Simulation summary

crystal  symmetry  case  method  H − H(R-3) [meV atom⁻¹]
Sr2SbTaO6  C2/m, #12  at a pressure of 6 GPa  PET-OMAD-S (machine-learned potential)  -2.690